Calculated properties

[PET-OMat-S (machine-learned potential)] monoclinic SnC3Si8 (Cm): conventional cell volume (Z = 2) = 418.8 Å³
[DFT-r2SCAN] WCoB (Pnma): conventional cell volume = 121.0 Å³, number of formula units Z = 4
[WC] rock salt lanthanum monoselenide: conventional cell volume (8 atoms) = 222.4 Å³
[DFT-PBEsol] cubic ZnSe2 (zinc diselenide) (Fm-3m): conventional cell volume (Z = 4) = 248.6 Å³, volume per atom = 20.72 Å³